Calculated properties

With SevenNet-l3i5 (machine-learned potential), we obtain for calcite lutetium borate (R-3c, no. 167) a volume of the unit cell (hexagonal axes, 30 atoms) of 340.6 Å³.